{"compound": "single-layer TiS₃ on a HfN (100) electrode", "method": "r2SCAN+rVV10", "remark": "the sheet didn't stay whole", "unrelaxed work of adhesion [J m⁻²]": 4.29, "interlayer distance [Å]": 2.52, "contact work function [eV]": 2.24, "change in E_vac after adding the 2D layer [eV]": 2.70}
{"compound": "LaTaO₄ (lanthanum tantalate)", "space_group": "P2₁/c, no. 14", "method": "r2SCAN + SOC", "magnitude of the valence-band spin splitting [meV]": 0.00, "linear-in-k valence-band spin-splitting parameter [eV Å]": 0.00, "conduction-band spin splitting [meV]": 0.00, "conduction-band spin-splitting coefficient α [eV Å]": 0.00}
{"compound": "C10H8Cl4CuN2", "space_group": "P-1", "method": "r2SCAN+rVV10", "N 2p electron count per atom (filled states)": 3.6, "VBM-referenced center of mass of the occupied N 2p partial DOS [eV]": -5.51, "H 1s electron count per atom (filled states)": 0.7, "VBM-referenced center of mass of the occupied H 1s partial DOS [eV]": -6.31, "Cu 3d electron count per atom (filled states)": 9.3, "VBM-referenced center of mass of the occupied Cu 3d partial DOS [eV]": -2.15}
{"compound": "Co(NO₃)₂·2H₂O", "space_group": "P2₁/c, no. 14", "method": "HSE06", "computed E_gap [eV]": 4.34}
{"compound": "Pd₂CuZn₉", "space_group": "P1̄, no. 2", "method": "r²SCAN", "EFG tensor eigenvalue Vzz for Pd [×10²¹ V/m²]": -3.58, "EFG asymmetry parameter η at the Pd site": 0.57, "magnitude of CQ(Pd) [MHz]": 57.2, "highest pure quadrupole resonance frequency of palladium [MHz]": 16.2, "EFG tensor eigenvalue Vzz for Cu [×10²¹ V/m²]": -3.77, "EFG asymmetry parameter η at the Cu site": 0.19}
{"compound": "Rb₂(H₃PO₄)(SeO₄)", "space_group": "Pc, no. 7", "system": "conduction electrons", "method": "HSE06 + SOC", "maximum PF/τ at 300 K [×10¹⁰ W/(m K² s)]": 3.2, "maximum PF/τ at 600 K [×10¹⁰ W/(m K² s)]": 8.6, "maximum PF/τ at 900 K [×10¹⁰ W/(m K² s)]": 15}
{"compound": "ZrSnF₆", "space_group": "P2/c, no. 13", "method": "r2SCAN + SOC", "magnitude of the valence-band spin splitting [meV]": 0.00, "linear-in-k valence-band spin-splitting parameter [eV Å]": 0.00, "conduction-band spin splitting [meV]": 0.00, "conduction-band spin-splitting coefficient α [eV Å]": 0.00}
{"compound": "KLaZr₂O₆", "space_group": "P4/mmm, no. 123", "method": "mBEEF", "average volume per atom [Å3/atom]": 14.1}
{"compound": "Nb₂Ni₉Au", "space_group": "P4/mmm, no. 123", "method": "r²SCAN", "elastic tensor component C11 [GPa]": 309, "elastic tensor component C12 [GPa]": 174, "elastic tensor component C13 [GPa]": 171, "elastic tensor component C33 [GPa]": 304, "elastic tensor component C44 [GPa]": 114, "elastic tensor component C66 [GPa]": 123}
{"compound": "Bi₂InTaO₇", "space_group": "Imma, no. 74", "method": "r²SCAN", "elastic tensor component C44 [GPa]": 83.4, "elastic tensor component C55 [GPa]": 54.8, "elastic tensor component C66 [GPa]": 77.8}
{"compound": "Ag2ZnPbTe4", "space_group": "I-42m", "method": "r²SCAN", "density of electronic states g(E) within roughly 0.2 eV on either side of the Fermi level [states/eV per atom]": 0.308}
{"compound": "C4H12CuN10O8", "space_group": "P21/c", "method": "r2SCAN+rVV10", "saturation magnetisation μ_0M_s [T]": 0.037}